Rh2Pd3Bi4 in Pmm2 by r2SCAN+rVV10 => net magnetic moment 0.00 μB/formula unit
rock-salt VO by vdW-DF3-opt2 (remark: in its own antiferromagnetic order) => M$_{tot}$ per f.u. 0.00 μ_B
tetragonal NbAg$_2$Cu in P4/mmm by PBEsol+SOC (remark: doubtful: a missing or small moment may come from starting with too little spin, or none) => total magnetic moment per formula unit 0.00 μB
triclinic Ni$_2$Si$_4$O$_{11}$ in P1 by r2SCAN+U => total magnetic moment 4.00 μB per formula unit
orthorhombic Cu$_2$GeO$_3$ in C222$_1$ by HSE => total magnetic moment 0.00 μB per formula unit
Rb2ReBr6 in Fm-3m by LDA (VWN) (remark: not the ground state) => total spin moment per formula unit 3.00 μB
pilsenite (Bi$_4$Te$_3$) in R$\bar{3}$m by r2SCAN+D4 => net magnetic moment 0.00 μB per formula unit
rhombohedral PbSbPS in R3m by r²SCAN => magnetic moment 0.00 μB/formula unit
hexagonal HfMn$_6$Sn$_6$ in P6/mmm by v2-sregTM (remark: other calculations of this phase find no net moment) => total magnetic moment per formula unit 12.86 μB
rhombohedral Gd$_2$Cr$_3$Pt$_{15}$ in R$\bar{3}$m by r²SCAN => net magnetic moment 0.00 μB per formula unit
orthorhombic NaPrS$_2$ in Fddd by GGA-PBEsol (remark: another spin order may be lower) => M$_{tot}$ 2.0 μB per formula unit
BaGe2I4 in P-3m1 by r2SCAN+rVV10 => total spin moment per formula unit 0.00 μB
orthorhombic TlLaO$_3$ in Pnma by r²SCAN => net moment 0.00 μB/formula unit
MnHgS2 in P-4m2 by DFT-LDA (remark: not the ground state) => net moment 4.96 μB/formula unit
tetragonal Fe$_3$Co$_2$Pt in P4/mmm by GGA-PBE (remark: another spin order may be lower) => net moment per formula unit 12.11 μB
UCo5Si3 in P4/mmm by HSE03 (remark: another spin order may be lower) => magnetic moment per formula unit 8.09 μB